Task: estimate the r2SCAN+rVV10 result for C13H12O4 in P21.
Answer: single-crystal elastic constant C46 -2.2 GPa

Task: estimate the r2SCAN meta-GGA result for BaY2ZnO5 in Pnma, No. 62.
Answer: single-crystal elastic constant C44 56.9 GPa, single-crystal elastic constant C55 90.6 GPa and single-crystal elastic constant C66 39.7 GPa

Q: What does r2SCAN meta-GGA give for Na2Te2O7 in Imma, No. 74?
A: The single-crystal elastic constant C11 is 270 GPa, the single-crystal elastic constant C12 is 75.5 GPa, the single-crystal elastic constant C13 is 43.2 GPa, the single-crystal elastic constant C22 is 211 GPa, the single-crystal elastic constant C23 is 68.2 GPa and the single-crystal elastic constant C33 is 174 GPa.

Task: estimate the r2SCAN+rVV10 result for C26H24Cd2N6O14 in P-1, No. 2.
Answer: single-crystal elastic constant C24 -5.6 GPa, single-crystal elastic constant C25 2.1 GPa, single-crystal elastic constant C26 10.5 GPa, single-crystal elastic constant C34 -2.6 GPa, single-crystal elastic constant C35 4.0 GPa and single-crystal elastic constant C36 2.5 GPa

Task: estimate the r2SCAN meta-GGA result for BaLaAg2 in P4/mmm, No. 123.
Answer: single-crystal elastic constant C11 50.2 GPa, single-crystal elastic constant C12 29.6 GPa, single-crystal elastic constant C13 26.4 GPa, single-crystal elastic constant C33 55.8 GPa, single-crystal elastic constant C44 13.0 GPa and single-crystal elastic constant C66 19.8 GPa

Q: What does r2SCAN meta-GGA give for La3Al2Si4 in C2/m, No. 12?
A: The single-crystal elastic constant C44 is 50.4 GPa, the single-crystal elastic constant C55 is 40.6 GPa, the single-crystal elastic constant C66 is 52.6 GPa, the single-crystal elastic constant C15 is -16.7 GPa, the single-crystal elastic constant C25 is -10.4 GPa and the single-crystal elastic constant C35 is -5.8 GPa.

Task: estimate the r2SCAN meta-GGA result for Sr3AgAu3 in C2/m.
Answer: single-crystal elastic constant C46 1.2 GPa

Task: estimate the r2SCAN+U result for Ba2MnTiO6 in Fm-3m, No. 225.
Answer: single-crystal elastic constant C11 303 GPa, single-crystal elastic constant C12 112 GPa and single-crystal elastic constant C44 138 GPa